Calculated properties

Q: What does r2SCAN meta-GGA give for Cr₂RuIr₉ [P4/mmm]?
A: The magnetic moment per formula unit is 0.00 μB.

Task: estimate the HSEsol result for TiBiAl₂O₆ [R3] (remark: another spin order may be lower).
Answer: magnetic moment per formula unit 1.0 μB

Task: estimate the DFT (PBEsol) result for Th₄C₃As [R3̄m].
Answer: magnetic moment 0.00 μB/formula unit

Q: What does r²SCAN+rVV10 give for PbCu2Br6 [P21]?
A: The magnetic moment is 0.00 μB per formula unit.

Q: What does r2SCAN meta-GGA give for Pd₃Se₂S₄ [P2₁/c]?
A: The net moment per formula unit is 0.00 μB.

Task: estimate the RPBE result for Fe₃Pd₄Pt [I4/mmm] (remark: another spin order may be lower).
Answer: magnetic moment 10.87 μB per formula unit

Task: estimate the r2SCAN meta-GGA result for BiF₃ [P6₃/m].
Answer: magnetic moment per formula unit 0.00 μB

Q: What does r2SCAN meta-GGA give for BaBeAsH [P4/nmm]?
A: The magnetic moment per formula unit is 0.00 μB.

Q: What does DFT (PBE) give for CrFe₄ [C2/m] (remark: doubtful; another spin order may be lower)?
A: The net magnetic moment is 8.14 μB/formula unit.

Task: estimate the r²SCAN+rVV10 result for KNbCl₆ [C2/c].
Answer: total magnetic moment per formula unit 0.00 μB

Q: What does r2SCAN meta-GGA give for La₃AlGe₂ [Pnma]?
A: The net magnetic moment is 0.00 μB/formula unit.

Task: estimate the r²SCAN+U+rVV10 result for TlMnICl₂ [P2₁/m].
Answer: net moment 0.00 μB per formula unit

Q: What does r2SCAN meta-GGA give for Ba2CuRuO6 [I4/mmm]?
A: The magnetic moment is 0.00 μB/formula unit.

Task: estimate the r²SCAN+rVV10 result for Ag₄TeS₅ [P1̄].
Answer: total spin moment 0.00 μB per formula unit

Q: What does r²SCAN+U give for FeSnF₆ [P1̄]?
A: The net moment is 0.00 μB per formula unit.

Q: What does DFT (PBEsol) give for EuOBr [P4/nmm]?
A: The magnetic moment per formula unit is 6.0 μB.

Task: estimate the r²SCAN+U+rVV10 result for CoSn₂O₂F₃ [Pc].
Answer: magnetic moment 0.00 μB per formula unit

Task: estimate the DFT (PBEsol) result for TiRe₄OsN₂ [P6̄m2].
Answer: magnetic moment per formula unit 0.00 μB

Task: estimate the HSE06 hybrid DFT result for Cd₂₃PtSe₂₄ [C2/m].
Answer: magnetic moment 0.00 μB per formula unit

Task: estimate the DFT (PBE) result for TiCuBi [P63/mmc] (remark: another spin order may be lower).
Answer: magnetic moment 0.97 μB per formula unit

Task: estimate the HSEsol result for LaY2Mn4Sn4 [Immm] (remark: another spin order may be lower).
Answer: net moment 16.55 μB/formula unit

Q: What does HSE06 hybrid DFT give for NiTa₂O₆ [P4₂/mnm]?
A: The net moment per formula unit is 0.00 μB.

Task: estimate the r²SCAN+rVV10 result for CuIn₃Sb₂Te₂ [P4̄m2].
Answer: total spin moment 0.00 μB/formula unit

Q: What does r²SCAN+U+rVV10 give for KYCo2O5 [P4/mmm]?
A: The net moment is 0.00 μB per formula unit.

Q: What does DFT (PBE) give for perovskite MgNi₃C?
A: The net magnetic moment per formula unit is 0.00 μB.

Task: estimate the HSE06 hybrid DFT result for A15 Nb₃Ir.
Answer: magnetic moment 0.00 μB per formula unit

Q: What does r2SCAN meta-GGA give for CoPd2Ni5 [Immm]?
A: The magnetic moment is 6.21 μB/formula unit.

Task: estimate the r2SCAN meta-GGA result for Zr₂NiAl₃ [R3̄m].
Answer: total spin moment 0.00 μB/formula unit

Q: What does r²SCAN+rVV10 give for Gd3CI3 [P21/m]?
A: The total magnetic moment is 0.00 μB per formula unit.

Task: estimate the r2SCAN meta-GGA result for IrPb2 [Fm-3m].
Answer: magnetic moment 0.00 μB/formula unit

Task: estimate the r²SCAN+rVV10 result for TlBe₂NpCl₈ [R3̄].
Answer: net moment per formula unit 4.00 μB

Task: estimate the PBEsol+SOC result for MnGa₂PO₈ [Cmmm] (remark: another spin order may be lower).
Answer: total magnetic moment 2.20 μB per formula unit